Calculations on Al4LaPt (space group Cmcm, #63) with r2SCAN yield a La 5d PDOS at EF (states/eV/La atom) of 0.47, a La 4f PDOS at EF (states/eV/La atom) of 0.11, a Pt 5d PDOS at EF (states/eV/Pt atom) of 0.14 and an Al 3p PDOS at EF (states/eV/Al atom) of 0.24.